With r²SCAN, we obtain for Cs3NaZn2Sn2 (space group Pm, no. 6) an electrons per atom (filled shells, Sn 5p) of 4.0 and a band centre from the valence band top (filled shells, Sn 5p) of -1.11 eV.
With r2SCAN+U, we obtain for Ba2BiCoO6 (space group I4/mmm, no. 139) an electrons per atom (filled shells, Ba 5p) of 5.9, a band centre from the valence band top (filled shells, Ba 5p) of -10.87 eV, an electrons per atom (filled shells, Bi 6s) of 1.0, a band centre from the valence band top (filled shells, Bi 6s) of -9.46 eV, an electrons per atom (filled shells, Bi 6p) of 1.1 and a band centre from the valence band top (filled shells, Bi 6p) of -4.58 eV.
With r2SCAN+rVV10, we obtain for KBaUS4 (space group I4mm, no. 107) an electrons per atom (filled shells, K 3p) of 6.0, a band centre from the valence band top (filled shells, K 3p) of -13.21 eV, an electrons per atom (filled shells, Ba 5p) of 6.0, a band centre from the valence band top (filled shells, Ba 5p) of -12.80 eV, an electrons per atom (filled shells, U 6d) of 2.8 and an electrons per atom (filled shells, U 5f) of 2.9.
Calculations on SrBi2Ta2O9 (space group Cmc2_1, no. 36) with r2SCAN+rVV10 yield an electrons per atom (filled shells, O 2p) of 5.0 and a band centre from the valence band top (filled shells, O 2p) of -2.34 eV.
Calculations on La2C2Cl (space group C2/c, no. 15) with r²SCAN yield an electrons per atom (filled shells, Cl 3p) of 5.4 and a band centre from the Fermi level (filled shells, Cl 3p) of -6.27 eV.
With r²SCAN, we obtain for Ba6Ti5OS15 (space group C222_1, no. 20) an electrons per atom (filled shells, S 3p) of 4.9 and a band centre from the valence band top (filled shells, S 3p) of -2.04 eV.
Calculations on LaSc2Ru (space group P4/mmm, no. 123) with r²SCAN yield an electrons per atom (filled shells, Ru 4d) of 7.5 and a band centre from the Fermi level (filled shells, Ru 4d) of -2.16 eV.
Calculations on La3Co3Ga (space group Cmcm, no. 63) with r²SCAN yield an electrons per atom (filled shells, La 5d) of 2.3, a band centre from the Fermi level (filled shells, La 5d) of -1.86 eV, an electrons per atom (filled shells, La 4f) of 0.2, a band centre from the Fermi level (filled shells, La 4f) of -1.35 eV, an electrons per atom (filled shells, Co 3d) of 7.8 and a band centre from the Fermi level (filled shells, Co 3d) of -2.14 eV.
With r²SCAN, we obtain for HoPtSi (space group Pnma, no. 62) an electrons per atom (filled shells, Ho 5d) of 2.2, a band centre from the Fermi level (filled shells, Ho 5d) of -3.07 eV, an electrons per atom (filled shells, Pt 5d) of 8.9, a band centre from the Fermi level (filled shells, Pt 5d) of -4.07 eV, an electrons per atom (filled shells, Si 3p) of 3.0 and a band centre from the Fermi level (filled shells, Si 3p) of -3.43 eV.
With r²SCAN, we obtain for HfNbMn2 (space group P4/mmm, no. 123) an electrons per atom (filled shells, Hf 5d) of 3.3, a band centre from the Fermi level (filled shells, Hf 5d) of -1.90 eV, an electrons per atom (filled shells, Nb 4d) of 4.6, a band centre from the Fermi level (filled shells, Nb 4d) of -1.73 eV, an electrons per atom (filled shells, Mn 3d) of 5.6 and a band centre from the Fermi level (filled shells, Mn 3d) of -2.44 eV.
With r2SCAN+U+rVV10, we obtain for NaNi4(CO3)3(OH)3·3H2O (space group P63) an electrons per atom (filled shells, Ni 3d) of 8.2, a band centre from the valence band top (filled shells, Ni 3d) of -2.43 eV, an electrons per atom (filled shells, H 1s) of 0.3, a band centre from the valence band top (filled shells, H 1s) of -7.26 eV, an electrons per atom (filled shells, C 2p) of 1.4 and a band centre from the valence band top (filled shells, C 2p) of -6.65 eV.
Calculations on Ba3ZnO (space group Pm-3m, no. 221) with r2SCAN+rVV10 yield an electrons per atom (filled shells, Ba 5p) of 5.9, a band centre from the Fermi level (filled shells, Ba 5p) of -14.31 eV, an electrons per atom (filled shells, Zn 3d) of 10, a band centre from the Fermi level (filled shells, Zn 3d) of -6.87 eV, an electrons per atom (filled shells, O 2p) of 5.3 and a band centre from the Fermi level (filled shells, O 2p) of -4.04 eV.